Simulation summary

r2SCAN meta-GGA run on La3IrPd2Sn3 [P-62m] finished: colour CIELAB (L*) = 75, colour CIELAB (a*) = 2, colour CIELAB (b*) = 1, colour CIELAB (C*) = 2
r2SCAN meta-GGA run on ZrCoSn [P-62m, hexagonal] finished: calculated band gap = 0.0 eV
r2SCAN meta-GGA run on Ti2Co2Ir2ZnGa [P-4m2] finished: shear modulus = 76.5 GPa, Young's modulus = 204 GPa, Poisson ratio = 0.33, density = 11.4 g/cm³, hydrostatic bulk modulus = 204 GPa, universal anisotropy index = 1.8
r2SCAN+rVV10 run on chalcopyrite CuAlTe2 finished: mean linear thermal expansion (1000 K) = 8.8 ppm/K, mean linear thermal expansion (1300 K) = 8.8 ppm/K
HSE06 hybrid DFT run on W2HfSi2C5 [P3m1, trigonal], on the lattice of W2TiSi2C5 finished: calculated band gap = 0.0 eV
r2SCAN meta-GGA run on CsMg(BF4)3 (2-1-16) surface [R-3, rhombohedral] finished: surface energy = 0.1 J/m²
r2SCAN meta-GGA run on Zr6PtSn2 [P-62m, hexagonal] finished: reflectance (450 nm) = 47 %, reflectance (550 nm) = 50 %, reflectance (633 nm) = 53 %, reflectance (650 nm) = 54 %
PET-OMat-S (machine-learned potential) run on Ti2PdSi2 [Immm, orthorhombic] finished: volume = 15 Å³ per atom
r2SCAN+rVV10 run on FrTlCl2 [R-3m] finished: electrons per atom (filled shells, Tl 6s) = 1.9, band centre from the valence band top (filled shells, Tl 6s) = -2.99 eV, electrons per atom (filled shells, Tl 6p) = 0.7, electrons per atom (filled shells, Cl 3p) = 5.6, band centre from the valence band top (filled shells, Cl 3p) = -1.38 eV
r2SCAN meta-GGA run on RuGaCl6 [R-3], -1.5% biaxial strain in the (0001) plane finished: calculated band gap = 0.2 eV
r2SCAN meta-GGA run on GeSi3 [P-4m2], at 600 K finished: median free path (heat carriers) = 440 nm, median speed (heat carriers) = 3.9 km/s, median lifetime (heat carriers) = 88 ps
r2SCAN meta-GGA run on Cr4MnGa [C2/m, monoclinic] finished: states at the Fermi level per eV per atom of its element (Cr 3d) = 0.68, states at the Fermi level per eV per atom of its element (Mn 3d) = 0.72, states at the Fermi level per eV per atom of its element (Ga 4s) = 0.11, states at the Fermi level per eV per atom of its element (Ga 4p) = 0.35